Calculated properties

We ran r2SCAN+U+rVV10 on Ti$_3$SeCl$_7$ in P3 (at T = 300 K) and found that its lattice thermal conductivity (k$_L$) is 3.0 W m⁻¹ K⁻¹, its lattice thermal conductivity κ$_l$ in the absence of isotopic disorder is 3.0 W m⁻¹ K⁻¹, its lattice thermal conductivity at a grain size of 100 nm is 2.2 W m⁻¹ K⁻¹, its lattice component of thermal diffusivity is 1.8 mm²/s, its volumetric heat capacity at constant volume is 1.61 MJ/(m³ K) and its heat-capacity-weighted relative anharmonic linewidth (% of phonon frequency) is 1.8.

When n-type conduction in HfZnN$_2$ in P3m1 is calculated with r2SCAN + SOC, the thermoelectric power at 600 K and a carrier density of 1e+18 cm⁻³ is -797 uV/K, the thermoelectric power at 600 K and a carrier density of 1e+19 cm⁻³ is -599 uV/K, the thermoelectric power at 600 K and a carrier density of 1e+20 cm⁻³ is -401 uV/K and the thermoelectric power at 600 K and a carrier density of 1e+21 cm⁻³ is -203 uV/K.

We ran r2SCAN+rVV10 on GdTlTe$_2$ in R$\bar{3}$m (at T = 300 K) and found that its intragrain lattice thermal conductivity along a for a grain size of 100 nm is 1.1 W m⁻¹ K⁻¹, its lattice thermal conductivity along the b axis within a single 100 nm grain is 1.1 W m⁻¹ K⁻¹ and its grain-interior phonon thermal conductivity parallel to c at 100 nm grain size is 0.79 W m⁻¹ K⁻¹.

When n-type conduction in chalcopyrite AlGaAs$_2$ in I$\bar{4}$2d is calculated with r2SCAN + SOC, the thermoelectric power at 900 K and a carrier density of 1e+18 cm⁻³ is -693 uV/K, the thermoelectric power at 900 K and a carrier density of 1e+19 cm⁻³ is -495 uV/K, the thermoelectric power at 900 K and a carrier density of 1e+20 cm⁻³ is -302 uV/K and the thermoelectric power at 900 K and a carrier density of 1e+21 cm⁻³ is -136 uV/K.

When PdBaO$_3$ in P6$_3$cm is calculated with DFT (r2SCAN), the valence-band Fröhlich constant is 5.74 and the mean polar LO phonon energy is 35 meV.

When Tl$_2$SbF$_5$ in Cmcm is calculated with r2SCAN+rVV10, the F$_{vib}$ including zero-point energy at 50 K is 31 meV atom⁻¹, the F$_{vib}$ including zero-point energy at 100 K is 24 meV atom⁻¹, the F$_{vib}$ including zero-point energy at 200 K is -1 meV atom⁻¹, the F$_{vib}$ including zero-point energy at 298 K is -37 meV atom⁻¹, the F$_{vib}$ including zero-point energy at 600 K is -189 meV atom⁻¹ and the F$_{vib}$ including zero-point energy at 1000 K is -448 meV atom⁻¹.

When Sr2MgFeO6 in Fm-3m is calculated with r2SCAN+U, the d ln M/d ln V is 0.24 and the bulk modulus B is 139 GPa.

When IrPdO$_4$ in P2/m is calculated with DFT (r2SCAN), the d ln M/d ln V is 3.36 and the bulk modulus B is 195 GPa.

When PtSeO$_4$ in P4$_2$/m is calculated with DFT (r2SCAN), the volume is 14.8 Å^3/atom.

When Al$_2$GaYN$_4$ in Pmm2 (+2.4% [010] uniaxial strain) is calculated with DFT (r2SCAN), the static k value is 10.8.

When sulfur on the nitrogen site in NH$_4$ScAs$_2$O$_7$ in P2$_1$/c is calculated with hybrid DFT (HSE06) (remark: The perfect crystal gains by a distortion that a defect or a carrier set off in another calculation, so it is probably unstable at 0 K, and these numbers are for the undistorted form), the (−/+) defect level above the top of the valence band is 3.64 eV and the (−/+) defect level below the bottom of the conduction band is 2.25 eV.

We ran r2SCAN+U+rVV10 on CoK$_2$Br$_2$Cl$_4$ in C2/m and found that its intraband plasma frequency is 1.27 eV, its √⟨v_F²⟩ is 2.29 ×10⁵ m/s, its λ × ρ$_0$ is 77.2 ×10⁻¹⁶ Ω m², its lowest plasma frequency ω$_p$ is 1.07 eV, its plasma frequency along the direction where it is highest is 1.59 eV and its electrical resistivity times electron mean free path (ρ·λ) for transport along the best axis is 52.2 ×10⁻¹⁶ Ω m².

When CuGaI4 in I-4 is calculated with DFT (r2SCAN), the magnetization M is 0.00 μB/atom.

When LaF$_3$ in Pnma is calculated with DFT (r2SCAN), the crystal density is 5.70 g/cm3, the ΔE vs. competing phases is 12 meV atom⁻¹ and the cohesive energy of the solid is 6.12 eV per atom. Experimentally, LaF3 (P-3c1) has a density of 5.962 g/cm³ (single crystal, 208 K) and a cohesive energy of 6.13 eV per atom (heats of formation).

When ZrPdSi in Pnma is calculated with HSE06 + SOC, the intrinsic σ/τ along c at 300 K is 16 ×10¹⁸ per Ω m s, the intrinsic σ/τ along c at 600 K is 22 ×10¹⁸ per Ω m s and the intrinsic σ/τ along c at 900 K is 29 ×10¹⁸ per Ω m s.

We ran r2SCAN+U on Mn3SiO4F2 in Pnma and found that its band-gap shift per unit pressure is 3.1 meV/GPa, its theoretical volume deformation potential of the band gap a$_V$ is -0.36 eV, its theoretical a$_V$ (lowest direct gap) is -0.36 eV, its d ln M/d ln V is 0.07 and its bulk modulus B is 117 GPa.